monoclinic CoGe
functional: r2SCAN meta-GGA
resistivity–mean free path product along the worst axis: 33.9 ×10⁻¹⁶ Ω m²

LaYZr2O7 [Imma]
functional: r2SCAN meta-GGA
shortest Zr–O distance: 2.09 Å
shortest Y–O distance: 2.24 Å
shortest La–O distance: 2.38 Å